r2SCAN+rVV10 with HSE06 band edges predicts that substitutional Fe on the Mo site in 2H-MoSe₂ (remark: The perfect crystal gains by a distortion that a defect or a carrier set off in another calculation, so it is probably unstable at 0 K, and these numbers are for the undistorted form) has a charge-state transition level (+1/0) referenced to the VBM of 0.33 eV, a charge-state transition level (+1/0) under the CBM of 1.14 eV, a charge-state transition level (0/-1) referenced to the VBM of 0.84 eV, a charge-state transition level (0/-1) under the CBM of 0.63 eV, a charge-state transition level (-1/-2) referenced to the VBM of 1.15 eV and a charge-state transition level (-1/-2) under the CBM of 0.32 eV.